First-principles data

rhombohedral GaF3 (gallium fluoride) (R-3c), germanium incorporated on the gallium sublattice (Ge_Ga), at the defect's most favorable μ limit | r2SCAN with HSE06 band edges | formation energy in the +1 charge state with the Fermi level at the valence band maximum -5.21 eV | formation energy in the 0 charge state with the Fermi level at the valence band maximum 1.38 eV | formation energy in the -1 charge state with the Fermi level at the valence band maximum 7.65 eV
hexagonal AuCN (gold(I) cyanide) (P6mm) | r2SCAN+rVV10 | shear modulus of elasticity 29.9 GPa | elastic modulus 77.7 GPa | Poisson's ratio ν 0.30 | ρ_calc 7.62 g/cm3 | modulus of hydrostatic compression 24.7 GPa | AU 69 [lab value: density 7.12 g/cm³ (298 K)]
monoclinic FeGa2Cl6 (C2/c) | r2SCAN+U+rVV10 | formation energy per atom -1.1 eV per atom
melt-quenched amorphous aluminum hafnium yttrium oxynitride (Al0.34Hf0.34Y0.32O0.979N0.461) | r2SCAN with HSE06's shift (remark: a learned potential made the glass) | theoretical Tauc-plot optical bandgap 3.883 eV | index of refraction at 633 nm 2.124
orthorhombic Cd(VO)2(PO4)2 (Fdd2) | r2SCAN+U | net spin moment 0.1 μB/atom
monoclinic Li3Nd2HoS6 (C2/m) | r2SCAN shifted to the HSE06 gap | refractive index n for 589 nm light polarised normal to (001) 2.39 | RI at 589 nm (along a) 2.51 | refractive index at 589 nm for light polarized along b 2.51
triclinic V6O5F19 (P1) | r2SCAN+U+rVV10 shifted to the HSE06 gap | long-wavelength refractive index 1.84 | clamped-ion dielectric permittivity ε(∞) 3.38 | index of refraction at 589 nm 1.88 | long-wavelength Δn 0.076 | birefringence value (Δn) at λ = 589 nm 0.085 | Vd 25
monoclinic AgGa3AsPSe2 (Pm), (2,2) superlattice | r²SCAN | electron effective mass m* 0.09 m_0
delafossite AgInO2 (R-3m), interstitial H | HSE | (1+/0) charge transition level above the VBM 1.56 eV | (1+/0) charge transition level below the CBM 0.06 eV
trigonal InGa3Te4 (P3) | r2SCAN+rVV10 | net spin moment 0.0 μB/atom
orthorhombic GaAl2As2Sb (Imm2), biaxial ε∥ = +3.6%, (010) plane | BEEF-vdW | strain energy per atom 24.71 meV per atom | ⟨σ∥⟩ (tension positive) 4.078 GPa
monoclinic RbTlAgBr6 (C2) | r2SCAN+rVV10 | cell volume per atom 35 Å3/atom